Within optB86b-vdW, In5AlGa2N8 (P1) (remark: doubtful: it includes the strain energy of another functional's geometry) is found to have an alloy formation enthalpy from the Pmn21 parent compounds GaAl3N4 and GaIn3N4 of 13.22 meV atom⁻¹.